FeCoNi2 (P42/mmc) by DFT-r2SCAN -> mean atomic volume 10.8 Å³ per atom
ZnC4O4·2H2O (C2/c), electrons by HSE06 + spin-orbit coupling (remark: The electrons are so heavy that they may hop rather than move in bands, which the calculation assumes) -> thermopower at 300 K for a doping level of 1e+18 cm⁻³ -786 μV/K, thermopower at 300 K for a doping level of 1e+19 cm⁻³ -588 μV/K, thermopower at 300 K for a doping level of 1e+20 cm⁻³ -390 μV/K, thermopower at 300 K for a doping level of 1e+21 cm⁻³ -192 μV/K
C15H7N3S2 (P21/m) by r²SCAN+rVV10 -> E above hull 361 meV atom⁻¹, crystal binding energy relative to isolated atoms 5.43 eV per atom, crystal density 1.48 g/cm3
SrZrO2Te (P4mm) by DFT-PBEsol -> lowest q = 0 optical phonon frequency ν_opt (minus sign if imaginary) 89.55 cm⁻¹, ε∞ (isotropic average) 6.151, c-axis lattice thermal conductivity at 300 K 4.261 W/(m·K), n_avg (long-wavelength limit, mean over directions) 2.480
BaLaAgTeS2 (Cmcm), holes by r²SCAN + spin-orbit coupling -> (S²σ/τ)_max at T = 300 K 8.9 ×10¹⁰ W/(m K² s), (S²σ/τ)_max at T = 600 K 16 ×10¹⁰ W/(m K² s), (S²σ/τ)_max at T = 900 K 22 ×10¹⁰ W/(m K² s)
AgIn2Te4 (I-4) by r²SCAN+rVV10 -> tellurium 5s band centre (filled states only, Fermi level at zero) -10.73 eV, number of electrons in occupied 5p states per Te atom 4.3, tellurium 5p band centre (filled states only, Fermi level at zero) -2.13 eV
β-HfB2O5 by r²SCANh -> C33 472 GPa, C44 163 GPa, C66 137 GPa
Li3TlMg4F12 (Im-3) by DFT-r2SCAN -> mean atomic volume 10.8 Å³ per atom
inverse spinel FeGa2O4 (Imma) by r²SCAN+U -> maximum local magnetic moment 3.44 μ_B, magnetization 0.00 T, energy of the lowest non-ferromagnetic order relative to the ferromagnetic state -22 meV per magnetic atom
La3Pt2Au4 (P-62m) by DFT-r2SCAN -> formation energy from the elements -1.01 eV per atom
(311) CeMnFeB6 surface (Pbam) by DFT-r2SCAN -> surface energy σ 2.05 J m-2
C12H14N2O2 (P-1) by r²SCAN+rVV10 -> formation energy from the elements -0.24 eV per atom
Y2WMoSi2C (Cm) by DFT-r2SCAN (remark: metallic, and in good metals electrons carry most of the heat) -> bulk-to-shear modulus ratio 1.86, speed of longitudinal sound waves 6.02 km s⁻¹, shear sound velocity 3.37 km s⁻¹, average speed of sound 3.75 km s⁻¹, Debye temp. 430 K, theoretical minimum κL 1.1 W/(m·K)
Mg2PtIn (P63/mmc) by DFT-r2SCAN -> mean interband ε″ (800–2500 nm) 19
TlBa2F8 (Imm2) by DFT-r2SCAN -> magnetic moment per atom 0.09 Bohr magnetons per atom
AgCuIn2S4 (I-42m), at 300 K by DFT-r2SCAN -> 50% thermal conductivity accumulation frequency at 100 nm grain size 51 cm⁻¹, 90% thermal conductivity accumulation frequency at 100 nm grain size 105 cm⁻¹
Sr2InPuO6 (P21/c) by r²SCAN+U -> abs(CQ) for In 22.6 MHz, maximum indium nuclear quadrupole resonance (NQR) frequency 3.45 MHz
BaIrIn4 (Pmma) by r²SCAN + spin-orbit coupling (remark: The undoped crystal's own electrons and holes change the coefficient by 10 μV/K or more up to 10²⁰ per cm³ at 300 K, up to 10²¹ at 600 K and up to 10²¹ at 900 K, and the second set's often at heavier doping and lower temperature too. Those values hang on the overlap, and on giving electrons and holes the same relaxation time. HSE06 gives these bands no gap) -> undoped thermopower at 300 K with ∇T along a 16 μV/K, undoped thermopower at 600 K with ∇T along a 28 μV/K, undoped thermopower at 900 K with ∇T along a 31 μV/K, undoped b-axis Seebeck coefficient at 300 K 3 μV/K, undoped b-axis Seebeck coefficient at 600 K 6 μV/K, undoped b-axis Seebeck coefficient at 900 K 9 μV/K
Ba4CuZn4 (P42/nmc) by r²SCAN+rVV10 -> shortest Cu–Zn bond length 2.63 Å, shortest Ba–Cu bond length 2.96 Å
CaLaPd4Ga2 (P-6m2) by DFT-r2SCAN -> PDOS(EF) of calcium 3d orbitals per eV per atom of Ca 0.27, PDOS(EF) of lanthanum 5d orbitals per eV per atom of La 0.74, PDOS(EF) of lanthanum 4f orbitals per eV per atom of La 0.076, PDOS(EF) of palladium 4d orbitals per eV per atom of Pd 0.18, PDOS(EF) of gallium 4s orbitals per eV per atom of Ga 0.052, PDOS(EF) of gallium 4p orbitals per eV per atom of Ga 0.61
ScInAl2N4 (R-3m), at 7.5 GPa by DFT-r2SCAN -> lowest q = 0 optical phonon frequency ν_opt (minus sign if imaginary) 127.2 cm⁻¹, lattice contribution to the thermal conductivity normal to the c axis at 300 K 18.66 W/(m·K)
CuInHfSe4 (Imma) by r²SCAN shifted to the HSE06 gap -> calculated E_onset − Eg 0.03 eV, photon energy hν at the 10 per micron onset of direct absorption 1.88 eV, α_direct at λ = 589 nm 13 per μm, ideal PCE at 0.5 μm absorber thickness (direct transitions only) 27.4 %
Ga3AlP4 (I-42m) by an optimally tuned hybrid (PBE-based, with a spin-orbit correction) -> calculated Eg,dir − Eg,fund (OT hybrid functional) 0.02 eV
Pd5In2Sn (I4/mmm) by DFT-r2SCAN -> mean atomic volume 16.8 Å³ per atom